formula & symmetry & method & result \\
\hline
P$_3$N$_3$Br$_3$F$_3$ & Cmc2$_1$, orthorhombic & r2SCAN+D4 & cell volume 966.2 Å³; number of formula units Z 4 \\
ZrMoS$_4$ & P$\bar{6}$m2, hexagonal & rev-vdW-DF2 & unit cell volume 119.3 Å³; number of atoms in the cell 6 \\
Ru2Cu & I4/mmm & SOGGA & unit cell volume (Z = 2) 76.52 Å³ \\
UN & Fm-3m & PBE+D3 & unit cell volume (Z = 4) 112.6 Å³ \\
MgZn3Te4 & P3m1 & DFT (LDA) & unit cell volume (8 atoms) 229.2 Å³ \\
ordered ZnTe$_{0.5}$S$_{0.5}$ & I$\bar{4}$2d, tetragonal & r2SCAN+rVV10 & conventional cell volume (16 atoms) 374.2 Å³ \\
In$_2$GaP$_3$ & P3m1, trigonal & DFT-r2SCAN & cell volume V 143.3 Å³; number of atoms in the cell 6 \\
LaSc$_2$AlTe$_6$ & Cmc2$_1$, orthorhombic & DFT-HSE06 & volume of the conventional unit cell 1343 Å³; number of formula units Z 4; volume per atom 33.57 Å³ \\
Zn4S2SeTe & I-42m & Stillinger-Weber (force field) & volume of the conventional unit cell (16 atoms) 365.3 Å³ \\
PbCdS2 & P3m1 & DFT-PBEsol & unit-cell volume 115.7 Å³; number of atoms in the cell 4; volume per atom 28.93 Å³ \\
PtIn2 & I4/mcm & PET-OMat-S (machine-learned potential) & unit-cell volume (Z = 4) 253.5 Å³ \\
HfZr3C4 & C2/m & DFT-r2SCAN & conventional cell volume (16 atoms) 206.7 Å³; volume per atom 12.92 Å³ \\
La$_{12}$RuIr$_6$ & R$\bar{3}$, rhombohedral & DFT-r2SCAN & unit cell volume (hexagonal axes, 57 atoms) 1732 Å³; volume per atom 30.38 Å³ \\
NaCl-type BaTe & - & DFT-r2SCAN & volume of the unit cell 352.2 Å³; number of atoms in the cell 8; volume per atom 44.03 Å³ \\
CuCo$_5$S$_8$ & F$\bar{4}$3m, cubic & DFT-PBEsol & cell volume (56 atoms) 792.1 Å³ \\
FeAuSb$_4$ & P2/m, monoclinic & SevenNet-l3i5 (machine-learned potential) & unit cell volume 141.0 Å³; number of formula units Z 1 \\
Ti$_3$Se$_2$ & I4/mmm, tetragonal & BEEF-vdW & conventional cell volume (10 atoms) 193.7 Å³ \\
Ni2O(OH)3 & Cm & r2SCAN+rVV10 & cell volume V 136.6 Å³; number of atoms in the cell 18; volume per atom 7.590 Å³ \\
2H-MoTe2 & P63/mmc & r2SCAN+rVV10 & conventional cell volume (Z = 2) 154.7 Å³ \\
IrPtO$_4$ & Pmmm, orthorhombic & MACE-MPA-0 (machine-learned potential) & cell volume 134.4 Å³; number of formula units Z 2 \\
TiMnCoPt & F$\bar{4}$3m, cubic & DFT-r2SCAN & cell volume V (Z = 4) 226.9 Å³ \\
filled skutterudite LaOs$_4$As$_{12}$ & - & DFT-PBEsol & conventional cell volume (34 atoms) 623.5 Å³; volume per atom 18.34 Å³ \\
CoP3 & Im-3 & revTPSS & unit cell volume (Z = 8) 448.3 Å³ \\
open-framework Si (Si24) & - & DFT-PBEsol & unit cell volume (24 atoms) 517.5 Å³ \\
ordered K$_{0.75}$Rb$_{0.25}$TaO$_3$ & C2, monoclinic & DFT-PBEsol & unit-cell volume 635.8 Å³; number of atoms in the cell 40 \\
cubic CsCdBr$_3$ & - & PET-OMAD-S (machine-learned potential) & volume of the unit cell 164.9 Å³; number of formula units Z 1 \\
NbRhGe & F$\bar{4}$3m, cubic & DFT-r2SCAN & volume of the unit cell 209.7 Å³; number of atoms in the cell 12 \\
BaPbTaNbO6 & F-43m & MACE-MPA-0 (machine-learned potential) & unit cell volume 563.8 Å³; number of formula units Z 4; volume per atom 14.10 Å³ \\
CdBe$_2$Se$_3$ & Fdd2, orthorhombic & DFT-r2SCAN & conventional cell volume (Z = 16) 1969 Å³ \\
Sc$_3$Bi$_2$S & C2/m, monoclinic & DFT-r2SCAN & unit cell volume (12 atoms) 287.1 Å³; volume per atom 23.93 Å³ \\
RuCuAl$_4$ & I422, tetragonal & PET-OMat-S (machine-learned potential) & unit cell volume (Z = 2) 188.2 Å³ \\
Au$_2$BiSn & P$\bar{6}$m2, hexagonal & DFT-r2SCAN & cell volume V 98.16 Å³; number of atoms in the cell 4 \\